Substitutional aluminum on the zinc site (Al_Zn) in stannite-type Cu2ZnGeSe4 was studied in HSE06, where its transition level above valence band (+1/0) equals 0.93 eV and its transition level below conduction band (+1/0) equals 0.00 eV.

Substitutional aluminum on the silicon site (Al_Si) in SrSiN2 [P21/c] was studied in HSE06 (remark: further charges may be stable), where its transition level above valence band (0/-1) equals 0.32 eV and its transition level below conduction band (0/-1) equals 3.76 eV.

Substitutional chromium on the silicon site (Cr_Si) in amorphous AlSiO (atomic ratio Al:Si:O = 25:12.5:62.5) (averaged over sites) was studied in HSE06 (remark: this method failed its lab check; a learned potential made the glass; HSE06 spreads holes too much in silica), where its transition level above valence band (+1/0) equals 1.05 eV, its transition level below conduction band (+1/0) equals 4.68 eV, its transition level above valence band (0/-1) equals 2.78 eV, its transition level below conduction band (0/-1) equals 2.96 eV, its transition level above valence band (-1/-2) equals 4.84 eV and its transition level below conduction band (-1/-2) equals 0.89 eV.

Within HSE06, substitutional nitrogen on the phosphorus site (N_P) in BaP4Te2 [Pnma] (8d: 0.07, 0.01, 0.46) (remark: further charges may be stable) is found to have a transition level above valence band (0/-2) of 1.51 eV and a transition level below conduction band (0/-2) of 0.20 eV.

Within HSE06, antisite sodium on the copper sublattice (Na_Cu) in Na2CuH3 [Cmce] is found to have a transition level above valence band (+2/0) of 0.51 eV, a transition level below conduction band (+2/0) of 3.13 eV, a transition level above valence band (0/-1) of 3.53 eV and a transition level below conduction band (0/-1) of 0.11 eV.

Within HSE06, a niobium monovacancy (V_Nb) in Nb2S9 [P-1] (2i Wyckoff site with reduced coordinates (0.41, 0.4, 0.36)) (remark: further charges may be stable; From another starting structure this defect rearranged the whole cell, so a lower form exists, its energies are upper limits, and its levels may be wrong) is found to have a transition level above valence band (0/-1) of 0.62 eV, a transition level below conduction band (0/-1) of 1.43 eV, a transition level above valence band (-1/-2) of 1.61 eV and a transition level below conduction band (-1/-2) of 0.43 eV.

Within r2SCAN+rVV10 with HSE06 band edges, a tungsten interstitial (W_i) in tungstenite (WS2) [P63/mmc] (remark: further charges may be stable) is found to have a transition level above valence band (+2/+1) of 0.82 eV, a transition level below conduction band (+2/+1) of 0.84 eV, a transition level above valence band (+1/0) of 1.06 eV and a transition level below conduction band (+1/0) of 0.59 eV.

Substitutional silicon on the gallium site (Si_Ga) in ZnInGaO4 [Cmcm] was studied in HSE06, where its transition level above valence band (+1/0) equals 2.72 eV and its transition level below conduction band (+1/0) equals 0.02 eV.

Ti on Nb's site in KLi4NbO5 [P-1] was studied in r2SCAN with HSE06 band edges, where its transition level above valence band (0/-1) equals 1.38 eV and its transition level below conduction band (0/-1) equals 4.21 eV.

Within DD-RSH-CAM, Al on C's site in Y4C7 [P21/c] (site 4e at 0.3 0.65 0.24) is found to have a transition level above valence band (0/-1) of 0.22 eV and a transition level below conduction band (0/-1) of 0.90 eV.

Within r2SCAN with HSE06 band edges, an oxygen monovacancy (V_O) in alpha-Sr3(PO4)2 [R-3m] (site multiplicity 18, Wyckoff letter h, frac. coords 0.16 0.84 0.57) (remark: further charges may be stable) is found to have a transition level above valence band (+2/0) of 3.12 eV and a transition level below conduction band (+2/0) of 4.32 eV.

Substitutional tin on the antimony site (Sn_Sb) in Sr2Sb2O2Se3 [C2/m] was studied in r2SCAN with HSE06 band edges (remark: By its imaginary polar vibration the perfect crystal would distort at 0 K, and these numbers are for the undistorted form), where its transition level above valence band (0/-1) equals 0.00 eV and its transition level below conduction band (0/-1) equals 1.16 eV.